Simulation summary

Task: estimate the DFT-r2SCAN result for Cu4Pt4Ni in I4/mmm.
Answer: average QTAIM charge of Ni 0.36 e, average QTAIM charge of Pt -0.38 e and average QTAIM charge of Cu 0.29 e

Q: What does DFT-r2SCAN give for Zn2IrNb in F-43m?
A: The B/G is 5.72, the longitudinal wave velocity is 4.56 km s⁻¹, the shear wave velocity is 1.72 km s⁻¹, the average speed of sound is 1.95 km s⁻¹, the Debye temperature θD is 236 K and the minimum phonon thermal conductivity is 0.74 W/(m·K).